First-principles data

DFT-HSE06 run on Y5IrRhO12 in C2 (remark: doubtful; another spin order may be lower) finished: magnetic moment = 1.00 μB per formula unit
r2SCAN+U run on Zn3V2Si4O14 in C2/c, monoclinic finished: total spin moment per formula unit = 4.00 μB
DFT-HSE06 run on Hf2CrB6 in P6/mmm, hexagonal finished: total spin moment = 2.50 μB per formula unit
r2SCAN+rVV10 run on BiAlRuTe5 in Pmn21 finished: total spin moment = 0.00 μB/formula unit
DFT-r2SCAN run on TaMnPd6 in P4/mmm, tetragonal finished: magnetic moment = 4.64 μB/formula unit
r2SCAN+U run on AlV2O2(BO3) in Pbam, orthorhombic finished: magnetic moment = 0.00 μB per formula unit
DFT-r2SCAN run on ScCr2Zn in Pmma, orthorhombic finished: magnetic moment = 0.00 μB/formula unit
DFT-HSE06 run on Na2AuCoO4 in Cm finished: magnetic moment per formula unit = 0.00 μB